Calculated properties

Within HSE06+SOC, electrons in the conduction band of Sb4O5Br2 [P2_1/c] is found to have a thermopower S with 1e+18 carriers/cm³ at 300 K of -464 μV K⁻¹, a thermopower S with 1e+19 carriers/cm³ at 300 K of -272 μV K⁻¹, a thermopower S with 1e+20 carriers/cm³ at 300 K of -118 μV K⁻¹ and a thermopower S with 1e+21 carriers/cm³ at 300 K of -46 μV K⁻¹.
Electrons in Bi2GeS4 [R-3m] was studied in HSE06+SOC, where its thermopower S with 1e+18 carriers/cm³ at 300 K equals -358 μV K⁻¹, its thermopower S with 1e+19 carriers/cm³ at 300 K equals -176 μV K⁻¹ and its thermopower S with 1e+20 carriers/cm³ at 300 K equals -53 μV K⁻¹.
Hole-type charge carriers in Ba2LaAg5S6 [C2/m] was studied in HSE06+SOC, where its thermopower S with 1e+18 carriers/cm³ at 300 K equals 508 μV K⁻¹, its thermopower S with 1e+19 carriers/cm³ at 300 K equals 314 μV K⁻¹, its thermopower S with 1e+20 carriers/cm³ at 300 K equals 142 μV K⁻¹ and its thermopower S with 1e+21 carriers/cm³ at 300 K equals 49 μV K⁻¹.
Within HSE06+SOC, hole-type charge carriers in AgGaSeS [Cc] is found to have a thermopower S with 1e+18 carriers/cm³ at 300 K of 460 μV K⁻¹, a thermopower S with 1e+19 carriers/cm³ at 300 K of 270 μV K⁻¹, a thermopower S with 1e+20 carriers/cm³ at 300 K of 129 μV K⁻¹ and a thermopower S with 1e+21 carriers/cm³ at 300 K of 71 μV K⁻¹.